First-principles data

Fe₂Y₃ in P6₃/m; MACE-MPA-0 (machine-learned potential); conventional cell volume (10 atoms) 230.3 Å³
WNbTa₂C₃ in R3m; DFT (r2SCAN); unit cell volume (hexagonal axes, 21 atoms) 252.6 Å³
CuAu-ordered AlGaN₂; SCAN; cell volume 44.19 Å³; number of formula units Z 1
Nb₂ZrN₄ in P4/mmm; DFT (r2SCAN); cell volume V 84.91 Å³; number of formula units Z 1
Mg4ZrSnO8 in P2/m; SOGGA; unit cell volume (14 atoms) 157.2 Å³
Tl2O3 in Ia-3; vdW-DF2; unit-cell volume 1337 Å³; number of atoms in the cell 80
AlSe₂H in Pm; DFT (r2SCAN); volume of the conventional unit cell (Z = 2) 186.2 Å³
In₂Ti₃Ta₃ in I4mm; PET-OMAD-S (machine-learned potential); unit-cell volume (Z = 2) 287.7 Å³
SnCuYSe₂S in Cc; DFT (r2SCAN); unit cell volume 574.7 Å³; number of formula units Z 4; volume per atom 23.95 Å³
B2Al3P2As3 in Imm2; revPBE+D3(BJ); volume of the unit cell 349.6 Å³; number of formula units Z 2
Ca6In2O in Fm-3m; hybrid DFT (HSE06); conventional cell volume 1003 Å³; number of atoms in the cell 36
InZr₆Sc₂ in P3m1; DFT (r2SCAN); conventional cell volume 208.7 Å³; number of formula units Z 1; volume per atom 23.19 Å³
GeZnO₂ in R3̄m; DFT (r2SCAN); unit cell volume (hexagonal axes, Z = 6) 273.8 Å³
Sc3Ni in Cmcm; DFT (r2SCAN); cell volume (Z = 4) 333.4 Å³
Y2SbSe in C2/m; MACE-MPA-0 (machine-learned potential); cell volume V 217.9 Å³; number of atoms in the cell 8; volume per atom 27.24 Å³
SnTiBa₂S₆ in Fm3̄m; DFT (r2SCAN); unit cell volume 955.9 Å³; number of atoms in the cell 40